Simulation summary

Ba$_{3}$Te$_{2}$Se (#164) by r²SCAN+rVV10 → vibrational free energy (50 K) 15 meV/atom, vibrational free energy (100 K) 6 meV/atom, vibrational free energy (200 K) -26 meV/atom, vibrational free energy (298 K) -70 meV/atom, vibrational free energy (600 K) -251 meV/atom, vibrational free energy (1000 K) -551 meV/atom
MgCdSe$_{2}$ (#115) by r²SCAN+rVV10 → vibrational free energy (50 K) 28 meV/atom, vibrational free energy (100 K) 23 meV/atom, vibrational free energy (200 K) 0.0 meV/atom, vibrational free energy (298 K) -34 meV/atom, vibrational free energy (600 K) -181 meV/atom, vibrational free energy (1000 K) -435 meV/atom
cobalt metagermanate (#15) by r²SCAN+U → vibrational free energy (50 K) 72 meV/atom, vibrational free energy (100 K) 70 meV/atom, vibrational free energy (200 K) 62 meV/atom, vibrational free energy (298 K) 47 meV/atom, vibrational free energy (600 K) -34 meV/atom, vibrational free energy (1000 K) -197 meV/atom
VPt$_{3}$ (#221) by DFT (r2SCAN) → vibrational free energy (50 K) 26 meV/atom, vibrational free energy (100 K) 22 meV/atom, vibrational free energy (200 K) 0.0 meV/atom, vibrational free energy (298 K) -32 meV/atom, vibrational free energy (600 K) -176 meV/atom, vibrational free energy (1000 K) -426 meV/atom
SrZn2As2 (P-3m1) by DFT (r2SCAN) → vibrational free energy (50 K) 25 meV/atom, vibrational free energy (100 K) 20 meV/atom, vibrational free energy (200 K) -2 meV/atom, vibrational free energy (298 K) -36 meV/atom, vibrational free energy (600 K) -183 meV/atom, vibrational free energy (1000 K) -437 meV/atom
Y$_{2}$ScInS$_{6}$ (#146) by DFT (r2SCAN) → vibrational free energy (50 K) 36 meV/atom, vibrational free energy (100 K) 32 meV/atom, vibrational free energy (200 K) 16 meV/atom, vibrational free energy (298 K) -11 meV/atom, vibrational free energy (600 K) -136 meV/atom, vibrational free energy (1000 K) -361 meV/atom
Cs$_{3}$Sc$_{2}$Cl$_{9}$ (#167) by r²SCAN+rVV10 → vibrational free energy (50 K) 26 meV/atom, vibrational free energy (100 K) 20 meV/atom, vibrational free energy (200 K) -5 meV/atom, vibrational free energy (298 K) -42 meV/atom, vibrational free energy (600 K) -196 meV/atom, vibrational free energy (1000 K) -459 meV/atom
AgB$_{3}$O$_{5}$ (#33) by DFT (r2SCAN) → vibrational free energy (50 K) 117 meV/atom, vibrational free energy (100 K) 116 meV/atom, vibrational free energy (200 K) 109 meV/atom, vibrational free energy (298 K) 99 meV/atom, vibrational free energy (600 K) 39 meV/atom, vibrational free energy (1000 K) -88 meV/atom
nickel selenate (#63) by r²SCAN+U → vibrational free energy (50 K) 75 meV/atom, vibrational free energy (100 K) 74 meV/atom, vibrational free energy (200 K) 66 meV/atom, vibrational free energy (298 K) 51 meV/atom, vibrational free energy (600 K) -30 meV/atom, vibrational free energy (1000 K) -191 meV/atom
NZP-type CaHf$_{4}$(PO$_{4}$)$_{6}$ by DFT (r2SCAN) → vibrational free energy (50 K) 90 meV/atom, vibrational free energy (100 K) 88 meV/atom, vibrational free energy (200 K) 79 meV/atom, vibrational free energy (298 K) 64 meV/atom, vibrational free energy (600 K) -14 meV/atom, vibrational free energy (1000 K) -169 meV/atom
CaRuO3 (Cmcm) by DFT (r2SCAN) → vibrational free energy (50 K) 66 meV/atom, vibrational free energy (100 K) 65 meV/atom, vibrational free energy (200 K) 58 meV/atom, vibrational free energy (298 K) 44 meV/atom, vibrational free energy (600 K) -36 meV/atom, vibrational free energy (1000 K) -198 meV/atom
scandium vanadate (#13) by DFT (r2SCAN) → vibrational free energy (50 K) 74 meV/atom, vibrational free energy (100 K) 73 meV/atom, vibrational free energy (200 K) 67 meV/atom, vibrational free energy (298 K) 53 meV/atom, vibrational free energy (600 K) -23 meV/atom, vibrational free energy (1000 K) -179 meV/atom
scandium(III) selenide (#166) by r²SCAN+rVV10 → vibrational free energy (50 K) 31 meV/atom, vibrational free energy (100 K) 27 meV/atom, vibrational free energy (200 K) 8 meV/atom, vibrational free energy (298 K) -23 meV/atom, vibrational free energy (600 K) -157 meV/atom, vibrational free energy (1000 K) -396 meV/atom
TiRuIrGa (F-43m) by DFT (r2SCAN) → vibrational free energy (50 K) 36 meV/atom, vibrational free energy (100 K) 34 meV/atom, vibrational free energy (200 K) 19 meV/atom, vibrational free energy (298 K) -6 meV/atom, vibrational free energy (600 K) -125 meV/atom, vibrational free energy (1000 K) -341 meV/atom
Ge$_{2}$SeS$_{3}$ (#8) by r²SCAN+rVV10 → vibrational free energy (50 K) 39 meV/atom, vibrational free energy (100 K) 34 meV/atom, vibrational free energy (200 K) 15 meV/atom, vibrational free energy (298 K) -15 meV/atom, vibrational free energy (600 K) -145 meV/atom, vibrational free energy (1000 K) -376 meV/atom
KH$_{3}$PO$_{3}$F (#14) by DFT (r2SCAN) → vibrational free energy (50 K) 139 meV/atom, vibrational free energy (100 K) 137 meV/atom, vibrational free energy (200 K) 126 meV/atom, vibrational free energy (298 K) 109 meV/atom, vibrational free energy (600 K) 33 meV/atom, vibrational free energy (1000 K) -114 meV/atom
Sc$_{6}$Rh$_{7}$Al$_{16}$ (#225) by DFT (r2SCAN) → vibrational free energy (50 K) 42 meV/atom, vibrational free energy (100 K) 40 meV/atom, vibrational free energy (200 K) 27 meV/atom, vibrational free energy (298 K) 5 meV/atom, vibrational free energy (600 K) -106 meV/atom, vibrational free energy (1000 K) -311 meV/atom
YPSe$_{3}$S (#2) by r²SCAN+rVV10 → vibrational free energy (50 K) 36 meV/atom, vibrational free energy (100 K) 31 meV/atom, vibrational free energy (200 K) 11 meV/atom, vibrational free energy (298 K) -20 meV/atom, vibrational free energy (600 K) -155 meV/atom, vibrational free energy (1000 K) -392 meV/atom
Pd$_{25}$Ge$_{9}$ (#147) by DFT (r2SCAN) → vibrational free energy (50 K) 25 meV/atom, vibrational free energy (100 K) 20 meV/atom, vibrational free energy (200 K) -3 meV/atom, vibrational free energy (298 K) -38 meV/atom, vibrational free energy (600 K) -187 meV/atom, vibrational free energy (1000 K) -445 meV/atom
CuZn(OH)$_{3}$Cl (#11) by r²SCAN+rVV10 → vibrational free energy (50 K) 141 meV/atom, vibrational free energy (100 K) 139 meV/atom, vibrational free energy (200 K) 130 meV/atom, vibrational free energy (298 K) 115 meV/atom, vibrational free energy (600 K) 38 meV/atom, vibrational free energy (1000 K) -111 meV/atom
Y2Be2FeSi2O10 (P21/c) by r²SCAN+U → vibrational free energy (50 K) 89 meV/atom, vibrational free energy (100 K) 89 meV/atom, vibrational free energy (200 K) 83 meV/atom, vibrational free energy (298 K) 71 meV/atom, vibrational free energy (600 K) 4 meV/atom, vibrational free energy (1000 K) -137 meV/atom
SrSbO$_{2}$F (#11) by DFT (r2SCAN) → vibrational free energy (50 K) 49 meV/atom, vibrational free energy (100 K) 46 meV/atom, vibrational free energy (200 K) 31 meV/atom, vibrational free energy (298 K) 8 meV/atom, vibrational free energy (600 K) -104 meV/atom, vibrational free energy (1000 K) -310 meV/atom
uranium(V,VI) oxide (#63) by r²SCAN+U → vibrational free energy (50 K) 54 meV/atom, vibrational free energy (100 K) 52 meV/atom, vibrational free energy (200 K) 40 meV/atom, vibrational free energy (298 K) 19 meV/atom, vibrational free energy (600 K) -84 meV/atom, vibrational free energy (1000 K) -276 meV/atom
ZnV$_{3}$O$_{8}$ (#45) by r²SCAN+U → vibrational free energy (50 K) 75 meV/atom, vibrational free energy (100 K) 74 meV/atom, vibrational free energy (200 K) 65 meV/atom, vibrational free energy (298 K) 50 meV/atom, vibrational free energy (600 K) -32 meV/atom, vibrational free energy (1000 K) -194 meV/atom
high-temperature clinoenstatite (magnesium metasilicate) by DFT (r2SCAN) → vibrational free energy (50 K) 92 meV/atom, vibrational free energy (100 K) 92 meV/atom, vibrational free energy (200 K) 87 meV/atom, vibrational free energy (298 K) 76 meV/atom, vibrational free energy (600 K) 11 meV/atom, vibrational free energy (1000 K) -126 meV/atom
Ru$_{2}$ZrSi (#225) by DFT (r2SCAN) → vibrational free energy (50 K) 39 meV/atom, vibrational free energy (100 K) 38 meV/atom, vibrational free energy (200 K) 25 meV/atom, vibrational free energy (298 K) 2 meV/atom, vibrational free energy (600 K) -111 meV/atom, vibrational free energy (1000 K) -318 meV/atom
ZrGeF$_{6}$ (#13) by r²SCAN+rVV10 → vibrational free energy (50 K) 50 meV/atom, vibrational free energy (100 K) 48 meV/atom, vibrational free energy (200 K) 36 meV/atom, vibrational free energy (298 K) 15 meV/atom, vibrational free energy (600 K) -89 meV/atom, vibrational free energy (1000 K) -284 meV/atom
CsCu$_{3}$S$_{2}$ (#164) by r²SCAN+rVV10 → vibrational free energy (50 K) 30 meV/atom, vibrational free energy (100 K) 23 meV/atom, vibrational free energy (200 K) -1 meV/atom, vibrational free energy (298 K) -37 meV/atom, vibrational free energy (600 K) -187 meV/atom, vibrational free energy (1000 K) -446 meV/atom
SrCuInTe$_{3}$ (#11) by r²SCAN+rVV10 → vibrational free energy (50 K) 17 meV/atom, vibrational free energy (100 K) 10 meV/atom, vibrational free energy (200 K) -20 meV/atom, vibrational free energy (298 K) -62 meV/atom, vibrational free energy (600 K) -235 meV/atom, vibrational free energy (1000 K) -524 meV/atom
AuSe$_{2}$O$_{5}$ (#15) by r²SCAN+rVV10 → vibrational free energy (50 K) 62 meV/atom, vibrational free energy (100 K) 59 meV/atom, vibrational free energy (200 K) 45 meV/atom, vibrational free energy (298 K) 24 meV/atom, vibrational free energy (600 K) -77 meV/atom, vibrational free energy (1000 K) -268 meV/atom
rhombohedral double perovskite lanthanum nickel manganite by r²SCAN+U → vibrational free energy (50 K) 60 meV/atom, vibrational free energy (100 K) 58 meV/atom, vibrational free energy (200 K) 48 meV/atom, vibrational free energy (298 K) 30 meV/atom, vibrational free energy (600 K) -62 meV/atom, vibrational free energy (1000 K) -241 meV/atom
SmRhSn (#189) by DFT (r2SCAN) → vibrational free energy (50 K) 20 meV/atom, vibrational free energy (100 K) 14 meV/atom, vibrational free energy (200 K) -13 meV/atom, vibrational free energy (298 K) -51 meV/atom, vibrational free energy (600 K) -212 meV/atom, vibrational free energy (1000 K) -486 meV/atom